- Ti6NSe2 (C2/m, #12): r2SCAN lightness (L*) 79, CIELAB a* (+ red, − green) 0.00, color parameter b* 3, CIELAB chroma 3